DFT-r2SCAN predicts that monoclinic Cr5S8 in C2/m, No. 12 (remark: the magnetic order is undecided) has a largest atom-resolved magnetic moment of 2.60 μB, a J_s of 0.41 T, an unsigned degree of spin polarisation at E_F of 99 % and a magnetic energy difference ΔE = E_other − E_FM (lowest-energy other order) of 0.0 meV per magnetic atom. r²SCAN+U predicts that rhombohedral MgNiGe2O6 in R3, No. 146 has a largest atom-resolved magnetic moment of 1.70 μB, a J_s of 0.00 T and a magnetic energy difference ΔE = E_other − E_FM (lowest-energy other order) of -2 meV per magnetic atom. r²SCAN+U gives TiIrF5 in Amm2 (remark: the magnetic order is undecided) a largest atom-resolved magnetic moment of 0.28 μB, a J_s of 0.02 T, an unsigned degree of spin polarisation at E_F of 12 % and a magnetic energy difference ΔE = E_other − E_FM (lowest-energy other order) of 0.0 meV per magnetic atom. r²SCAN+rVV10 gives monoclinic CrZrSe3F in P2_1/m, No. 11 (remark: the magnetic order is undecided) a largest atom-resolved magnetic moment of 2.89 μB, a J_s of 0.26 T and a magnetic energy difference ΔE = E_other − E_FM (lowest-energy other order) of 0.0 meV per magnetic atom. DFT-r2SCAN predicts that triclinic Na3Sr5Nb4V4O24 in P1, No. 1 (remark: the magnetic order is undecided) has a largest atom-resolved magnetic moment of 1.05 μB and a J_s of 0.12 T. r²SCAN+rVV10 predicts that Y2Ni2S5 in R32 (remark: the magnetic order is undecided) has a largest atom-resolved magnetic moment of 1.44 μB, a J_s of 0.03 T and an unsigned degree of spin polarisation at E_F of 45 %. r²SCAN+rVV10 gives monoclinic CuCo2Se3 in C2/m, No. 12 (remark: the magnetic order is undecided) a largest atom-resolved magnetic moment of 2.13 μB, a J_s of 0.03 T and an unsigned degree of spin polarisation at E_F of 2 %. DFT-r2SCAN gives tetragonal La16Ti15ReGe16 in I-42m, No. 121 (remark: the magnetic order is undecided) a largest atom-resolved magnetic moment of 1.11 μB, a J_s of 0.00 T, an unsigned degree of spin polarisation at E_F of 0.00 % and a magnetic energy difference ΔE = E_other − E_FM (lowest-energy other order) of -53 meV per magnetic atom.